Calculated properties

Calculations on HfTiN2 (space group Pmmn) with SevenNet-l3i5 (machine-learned potential) yield a cell volume of 85.88 Å³, a number of formula units Z of 2 and a volume per atom of 10.74 Å³.